Simulation summary

MgFe2Pd9 [P4/mmm] / EAM (force field) / conventional cell volume (12 atoms) 176.3 Å³
Hf$_{2}$NbNiSi$_{4}$ [Pm] / MACE-MPA-0 (machine-learned potential) / conventional cell volume 123.5 Å³ / number of atoms in the cell 8
BaLu$_{2}$Se$_{4}$ [Pnma] / r2SCAN+rVV10 / conventional cell volume 768.3 Å³ / number of formula units Z 4
Hf2H4SeS3 [Cm] / HSE06+D3(BJ) / conventional cell volume (20 atoms) 373.3 Å³
alpha-MgH$_{2}$ / PET-OMat (a learned potential that was trained on PBE), at its own relaxed structure and not DFT's / conventional cell volume (Z = 2) 61.32 Å³
ordered PbSe$_{0.5}$Te$_{0.5}$ [P4/mmm] / PBEsol / conventional cell volume (4 atoms) 123.5 Å³
ordered Hf$_{0.75}$Ti$_{0.25}$Ir [Imm2] / PET-OMat-S (machine-learned potential) / conventional cell volume (16 atoms) 272.0 Å³ / volume per atom 17.00 Å³
TaPt$_{2}$Cu [I4/mmm] / PET-OMAD-S (machine-learned potential) / conventional cell volume 116.7 Å³ / number of atoms in the cell 8
Ti$_{2}$CGa MAX phase / r2SCAN / conventional cell volume 108.9 Å³ / number of formula units Z 2 / volume per atom 13.61 Å³
HfSbBi [P4/nmm] / optB88-vdW / conventional cell volume (Z = 2) 163.2 Å³ / volume per atom 27.20 Å³
HfZrTiS6 [Cm] / rVV10 / conventional cell volume 393.4 Å³ / number of atoms in the cell 18
W2SSe3 [P3m1] / PET-OMat-S+D3(BJ) (machine-learned potential) / conventional cell volume 116.1 Å³ / number of atoms in the cell 6
Mg2AuAgZn2 [P-6m2] / PBE / conventional cell volume 105.9 Å³ / number of formula units Z 1
RbAgGeF$_{6}$ [P3m1] / PET-OMAD-S+D3(BJ) (machine-learned potential) / conventional cell volume (9 atoms) 129.2 Å³
VMo2Cr [P4/mmm] / r2SCAN / conventional cell volume (Z = 1) 55.60 Å³ / volume per atom 13.90 Å³
NaCaVF6 [P42nm] / r2SCAN+U / conventional cell volume 248.2 Å³ / number of atoms in the cell 18 / volume per atom 13.79 Å³
Zr$_{4}$WSi$_{5}$ [R-3m] / PBEsol / conventional cell volume (hexagonal axes) 547.9 Å³ / number of formula units Z 3 / volume per atom 18.26 Å³
OsSi2 [C2/m] / PBEsol / conventional cell volume (Z = 4) 168.0 Å³
TiNbMo$_{2}$ [P2/m] / LDA / conventional cell volume (Z = 1) 61.80 Å³
ordered Ga$_{0.5}$Al$_{1.5}$O$_{3}$ [Pna2$_{1}$] / r2SCAN / conventional cell volume (40 atoms) 371.2 Å³ / volume per atom 9.280 Å³
Ca5YSe6 [C2/m] / r2SCAN+rVV10 / conventional cell volume 604.8 Å³ / number of formula units Z 2
HfSiO$_{4}$ [I4$_{1}$/amd] / r2SCAN0 / conventional cell volume (Z = 4) 255.4 Å³
SnTi2Se6 [R-3] / r2SCAN+D3(BJ) / conventional cell volume (hexagonal axes) 636.3 Å³ / number of atoms in the cell 27 / volume per atom 23.57 Å³
KLaSe$_{2}$ [P6$_{3}$/mmc] / PBEsol / conventional cell volume (8 atoms) 251.2 Å³